DFT results

With GGA-PBE, we obtain for ZrHf2Nb2N5 in Imm2 a unit cell volume (20 atoms) of 229.1 Å³.
With GGA-PBEsol, we obtain for tetragonal platinum thallium phosphide (Pt₃TlP) in P4mm a unit cell volume (5 atoms) of 88.05 Å³.
With GGA-PBEsol, we obtain for rhombohedral Ta₆CN₅ in R32 a unit cell volume (hexagonal axes) of 386.0 Å³ and a number of formula units Z of 3.
Calculations on rhombohedral rubidium indium oxide (RbInO₂) in R3̄m with r²SCAN yield a unit cell volume (hexagonal axes, 12 atoms) of 186.1 Å³.
Calculations on CdCl2-type nickel dioxide with r²SCAN+U+rVV10 yield a unit cell volume (hexagonal axes) of 87.39 Å³, a number of atoms in the cell of 9 and a volume per atom of 9.710 Å³.
Calculations on orthorhombic tridymite (SiO2) in C2221 with PET-OMAD-S (machine-learned potential) yield a unit cell volume of 368.0 Å³, a number of formula units Z of 8 and a volume per atom of 15.34 Å³.
With SevenNet-l3i5 (machine-learned potential), we obtain for hexagonal vanadium monoselenide in P6₃/mmc (remark: not the ground state) a unit cell volume of 71.01 Å³ and a number of formula units Z of 2.
Calculations on monoclinic potassium samarium zirconium oxide (KSmZrO₄) in Pc with r²SCAN+rVV10 yield a unit cell volume of 254.7 Å³ and a number of formula units Z of 2.
With GGA-PBEsol, we obtain for rhombohedral yttrium indium nickel oxide (YInNi₂O₆) in R3 a unit cell volume (hexagonal axes, 30 atoms) of 310.3 Å³.
With r²SCAN, we obtain for weberite-type Na₂Te₂O₇ a unit cell volume (Z = 4) of 544.8 Å³ and a volume per atom of 12.38 Å³.
With r²SCAN+U, we obtain for K2NiPtO6 in C2/c a unit cell volume of 578.0 Å³ and a number of atoms in the cell of 40.
Calculations on monoclinic titanium tantalum niobium selenide (Ti₂TaNbSe₈) in C2/m with GGA-PBEsol yield a unit cell volume of 517.7 Å³ and a number of formula units Z of 2.
Calculations on tetragonal LiCaBN₂ in I4̄m2 with r²SCAN yield a unit cell volume of 162.1 Å³, a number of formula units Z of 2 and a volume per atom of 16.21 Å³.
Calculations on Pb3HgS3Se in R3m with PET-OMAD-S (machine-learned potential) yield a unit cell volume (hexagonal axes, 24 atoms) of 596.0 Å³ and a volume per atom of 24.84 Å³.
Calculations on tetragonal Co₅Ir intermetallic in P4/mmm with GGA-PBEsol yield a unit cell volume (Z = 1) of 66.47 Å³.
Calculations on triclinic gold gallium selenide (AuGaSe₂) in P1 with rev-vdW-DF2 yield a unit cell volume (Z = 1) of 100.0 Å³ and a volume per atom of 25.01 Å³.